First-principles data

r²SCAN+U run on BiNaNi2O6 [P312, trigonal] finished: net magnetic moment μ = 0.0 μB/atom